Calculated properties

1. NiBiAgF6 (P-31c): r2SCAN+U computed VBM–CBM gap 3.20 eV
2. RbPuCl5 (C2/c): r2SCAN+U computed VBM–CBM gap 1.45 eV
3. LaTi0.5Pd0.5O3 (Pnma), random mixed crystal: DFT-HSE06 computed VBM–CBM gap 2.19 eV
4. S (C2/c), -0.75% (100) biaxial strain: TPSSh computed VBM–CBM gap 2.99 eV [experiment: unstrained S (native sulfur, Fddd): band gap = 2.6 eV (approximate)]